Compound, Symmetry, Case, Functional, Remark, Result, measured
CSnTaZr, "P3m1, no. 156", -, OFR2, -, density of states within about 0.4 eV of the Fermi level 0.448 states/eV per atom, -
CaGeIrPtSi, "P21/m, no. 11", "superlattice, 2/2 stacking", r2SCAN+SOC, -, density of states within about 0.4 eV of the Fermi level 0.341 states/eV per atom, -
SrPtCuGa2, Cmme, "Ge substituting for Ga (5-fold site), 1 in 12", BEEF-vdW, -, density of states within about 0.4 eV of the Fermi level 0.469 states/eV per atom, -
Mo3Ge4Si2, C2/m, "neutral Ge vacancy (next to 3 Ge, 5 Mo and 2 Si), 27-atom cell", DFT-PBEsol, -, density of states within about 0.4 eV of the Fermi level 0.411 states/eV per atom, -
S2Se2SnTi, "C2/m, no. 12", -, r2SCAN+D3(BJ), -, density of states within about 0.4 eV of the Fermi level 0.250 states/eV per atom, -
FeS4Ti2, "F-43m, no. 216", "+3% biaxial strain in (111), no Poisson relaxation", DFT-PBEsol, -, "density of states within about 0.4 eV of the Fermi level 0.970 states/eV per atom; largest spin moment on one atom 2.657 μB; mean in-plane stress, positive in tension 6.045 GPa", -
Al4C6Hf2Zr, "R3m, no. 160", -, r2SCAN+SOC, -, density of states within about 0.4 eV of the Fermi level 0.118 states/eV per atom, -
AgHf2N, "P63/mmc, no. 194", -, DFT-PBEsol, -, density of states within about 0.4 eV of the Fermi level 0.519 states/eV per atom, -
NbVPd10, C2/m, -, DFT-r2SCAN, -, density of states within about 0.4 eV of the Fermi level 0.758 states/eV per atom; spin polarisation near the Fermi level 20.52 %; largest spin moment on one atom 1.738 μB, -
Ga2InSb3, "C2221, no. 20", -, DFT-PBEsol, -, density of states within about 0.4 eV of the Fermi level 0.443 states/eV per atom, -
LiPd2, Fd-3m, -, DFT-r2SCAN, -, density of states within about 0.4 eV of the Fermi level 0.441 states/eV per atom, -
VFe4AlSi2, R3m, "-2.4% uniaxial strain along [0001], other dimensions held", DFT-r2SCAN, -, "density of states within about 0.4 eV of the Fermi level 0.386 states/eV per atom; energy relative to the unstrained cell 9.669 meV/atom; uniaxial stress, positive in tension -12.45 GPa", -
GaLa5Se4, "I4/m, no. 87", -, r2SCAN+SOC, -, density of states within about 0.4 eV of the Fermi level 0.452 states/eV per atom, -
IrRhCoCu, P3m1, spins parallel, DFT (LDA), -, density of states within about 0.4 eV of the Fermi level 1.086 states/eV per atom; spin polarisation near the Fermi level 4.40 %; largest spin moment on one atom 1.783 μB, -
Ti2AlC MAX phase, P63/mmc, -, HSE03, -, density of states within about 0.4 eV of the Fermi level 0.294 states/eV per atom, -
GdTe3, -, "bromine dopant on a tellurium site (Br_Te) (6-fold site) in a sheet, sublattice concentration 1/24", DFT-r2SCAN, -, density of states within about 0.4 eV of the Fermi level 0.254 states/eV per atom; net spin moment of the cell 55.74 μB; largest spin moment on one atom 7.081 μB, -
Ca4Ni, "R-3m, no. 166", "zinc dopant on a nickel site (Zn_Ni), sublattice concentration 1/7", HSE12s, -, density of states within about 0.4 eV of the Fermi level 0.666 states/eV per atom, -
θ-MnN, "I4/mmm, no. 139", (001)-plane biaxial strain: +2.4%, DFT-r2SCAN, -, "density of states within about 0.4 eV of the Fermi level 0.293 states/eV per atom; highest zone-centre vibration of the computed cell 578.5 cm⁻¹; largest spin moment on one atom 3.503 μB; energy relative to the unstrained cell 12.70 meV/atom; mean in-plane stress, positive in tension 8.849 GPa", "unstrained MnN (θ, tetragonally distorted rocksalt, I4/mmm): ordered moment 3.3 μB (for Mn, 298 K, neutron powder diffraction)"
Mg2Pd, "I41/amd, no. 141", -, DFT-HSE06, -, density of states within about 0.4 eV of the Fermi level 0.335 states/eV per atom, -
Hf2Te, "C2/m, no. 12", (001)-plane biaxial strain: +2%, r2SCAN+SOC, -, density of states within about 0.4 eV of the Fermi level 0.669 states/eV per atom, -
MAX-phase GaNTi2, -, "molybdenum dopant on a titanium site (Mo_Ti), sublattice concentration 1/16", DFT-r2SCAN, -, density of states within about 0.4 eV of the Fermi level 0.421 states/eV per atom, -
CoFeMnV, "F-43m, no. 216", "neutral iron monovacancy (v_Fe), supercell of 32 atoms", DFT-r2SCAN, doubtful, density of states within about 0.4 eV of the Fermi level 0.477 states/eV per atom; spin polarisation near the Fermi level -6.26 %; net spin moment of the cell 34.54 μB; largest spin moment on one atom 3.127 μB, -
As2Sc3Se, "P63/mmc, no. 194", uniaxially strained by +3% along [0001], LAK, -, density of states within about 0.4 eV of the Fermi level 0.330 states/eV per atom, -
TaNbCAs, P-3m1, -, DFT-r2SCAN, -, density of states within about 0.4 eV of the Fermi level 0.319 states/eV per atom, -